First-principles data

A Nb dopant on a Hf site in Hf3ZrO8 [P1] (site 1a at 0 0.5 0.44) was studied in DD-RSH-CAM, where its transition level ε(0/1+) measured from the VBM equals 4.06 eV, its transition level ε(0/1+) measured down from the CBM equals 2.72 eV, its transition level ε(1-/0) measured from the VBM equals 4.70 eV and its transition level ε(1-/0) measured down from the CBM equals 2.08 eV.

K2TlYO4 [P2/m] was studied in HSE06, where its computed E_g^dir equals 2.89 eV, its computed band gap in the presence of spin-orbit coupling equals 2.63 eV and its computed smallest direct gap including spin–orbit coupling (SOC) equals 2.86 eV.

δ-GaSe [P63mc] was studied in r2SCAN+rVV10, where its E(VB) − E(VB−1) equals 0.35 eV.

Within HSE06, a Eu dopant on a Ba site in BaNbSbO6 [P-31c] is found to have a transition level ε(0/1+) measured from the VBM of 2.67 eV and a transition level ε(0/1+) measured down from the CBM of 1.54 eV.

Within r2SCAN+rVV10, Y5SnS5 [C2/m] is found to have an elastic tensor component C46 of -1.5 GPa.

ZnScRhO4 [Imma] was studied in r2SCAN, where its average on-site IFC (Zn) equals 155 N/m, its average on-site IFC (Sc) equals 251 N/m, its average on-site IFC (Rh) equals 466 N/m and its average on-site IFC (O) equals 221 N/m.

Within r2SCAN, BaScS2F [P4/mmm] (at 300 K) is found to have a κ_L along a in a single 100 nm grain of 3.2 W m-1 K-1, a grain-interior phonon thermal conductivity parallel to b at 100 nm grain size of 3.2 W m-1 K-1 and a κ_L along c in a single 100 nm grain of 4.7 W m-1 K-1.

Na3LaS3 [R-3] was studied in r2SCAN+rVV10, where its effective mass of electrons in the (001) plane equals 1.1 m₀ and its effective mass of electrons along the crystallographic c axis equals 3.7 m₀.

Within r2SCAN, Sc3GeN [P4/mbm] is found to have a largest local moment of 0.16 μ_B, a magnetization of 0.12 T, an absolute spin polarisation at the Fermi level of 11 % and an energy of the lowest non-ferromagnetic order relative to the ferromagnetic state of 11 meV per magnetic atom.

Within r2SCAN with HSE06 band edges, Nd vacancy in BaNdGaO4 [P212121] is found to have a ZPL (e⁻ capture at q = -2) of 3.68 eV, a Franck-Condon shift d_FC for capture of an electron by a center of charge -2 of 1.41 eV, a mean phonon energy ħω for electron capture at q = -2 of 50 meV, a lower-bound estimate of the Huang–Rhys parameter S for electron trapping in charge state -2 of 28.4, a classical CC-diagram barrier to nonradiative electron trapping by a defect of charge -2 of 0.91 eV and a PL peak position for radiative electron capture by the -2 charge state of 2.27 eV.

Within r2SCAN+rVV10, W2NCl9 [P2_1/c] is found to have an incompressibility of 12 GPa.

Within r2SCAN, a neutral Pd vacancy in Zr4Pd2O [Fd-3m] (Pd-rich) is found to have an energy of formation of 2.20 eV.

Within r2SCAN with HSE06 band edges, an O-site vacancy in Ga4SiO8 [C2/m] (site 4i at 0.35 0 0.54) (remark: further charges may be stable) is found to have a zero-phonon energy for hole capture at a centre of charge 0 of 2.38 eV, a relaxation energy for hole capture in charge state 0 of 1.20 eV, a mean energy of the phonons coupled to hole capture by a centre of charge 0 of 49 meV, a lower bound on the electron–phonon coupling strength (Huang–Rhys S) for hole capture at defect charge 0 of 24.7, a crossing-point barrier for nonradiative multiphonon hole capture by the center in charge state 0 of 0.29 eV and a peak emission energy E_em for hole capture at charge 0 (if radiative) of 1.18 eV.

Within r2SCAN, Cu5Au5In2 [C2/m] is found to have an imaginary dielectric function ε_2 (interband only) at 3 eV of 8.9 and an imaginary dielectric function ε_2 (interband only) at 5 eV of 5.0.

Electrons in Mg3WN3 [Cmcm] was studied in r2SCAN+SOC (remark: The undoped crystal's own electrons and holes change the coefficient by 10 μV/K or more up to 10²⁰ per cm³ at 300 K, up to 10²⁰ at 600 K and up to 10²¹ at 900 K, and the second set's often at heavier doping and lower temperature too. Those values, of which some even have their sign reversed, hang on the overlap, and on giving electrons and holes the same relaxation time. r2SCAN can close a real gap), where its thermopower S with 1e+18 carriers/cm³ at 900 K equals -5 uV/K, its thermopower S with 1e+19 carriers/cm³ at 900 K equals -5 uV/K, its thermopower S with 1e+20 carriers/cm³ at 900 K equals -6 uV/K and its thermopower S with 1e+21 carriers/cm³ at 900 K equals 4 uV/K.

Within SevenNet-0 (machine-learned potential), ScCr2Te4 [C2/m] is found to have an E_f of -0.61 eV atom⁻¹.